Lu5 Ni2 Pb1 (I4/mcm) was studied in DFT-r2SCAN, where its cell volume equals 735.0 Å³ and its number of atoms in the cell equals 32.
Zn2SiO4-II was studied in rigid-ion Morse (force field), where its cell volume equals 317.2 Å³ and its number of atoms in the cell equals 28.
Ge1 Sn1 Te5 Zn3 (R3m) was studied in r²SCAN+rVV10, where its cell volume (hexagonal axes) equals 871.5 Å³ and its number of formula units Z equals 3.
Within DFT-PBEsol, Ru3 Si4 (C2/m) is found to have a cell volume (Z = 2) of 200.2 Å³.
Within DFT-r2SCAN, Hg1 Pd1 (Cmcm) is found to have a cell volume of 145.3 Å³ and a number of formula units Z of 4.
Within DFT (LDA), Hf1 Pt1 S1 Se3 (Cm) is found to have a cell volume of 249.1 Å³ and a number of atoms in the cell of 12.
Au1 K1 Se2 (P4/mbm) was studied in MS1, where its cell volume (Z = 2) equals 231.2 Å³.
Within DFT-PBEsol, Ga3AlN4 (P3m1) is found to have a cell volume of 178.2 Å³, a number of atoms in the cell of 16 and a volume per atom of 11.14 Å³.
Within DFT-PBEsol, α-quartz SiO2 is found to have a cell volume of 115.5 Å³ and a number of formula units Z of 3.
Within SevenNet-0 (machine-learned potential), CdZnO2 (I41/amd) is found to have a cell volume of 192.4 Å³ and a number of formula units Z of 4.
Mo1 N2 Ta1 (P-3m1) was studied in LAK, where its cell volume equals 42.89 Å³, its number of atoms in the cell equals 4 and its volume per atom equals 10.72 Å³.
Y2Br4ICl (Cm) was studied in rVV10, where its cell volume equals 563.2 Å³ and its number of atoms in the cell equals 16.
Within DFT-PBEsol, SnGe2SiO8 (P-4) is found to have a cell volume of 202.4 Å³ and a number of atoms in the cell of 12.
Within DFT-HSE06, As1 Ba2 H2 Mg2 P1 (P31m) is found to have a cell volume (24 atoms) of 520.5 Å³.
Al2 Ga1 Mg2 Mn1 (C2/m) was studied in DFT-PBE, where its cell volume (24 atoms) equals 402.2 Å³ and its volume per atom equals 16.76 Å³.
Pt1 Si1 (Pm-3m) was studied in TM, where its cell volume equals 28.09 Å³ and its number of atoms in the cell equals 2.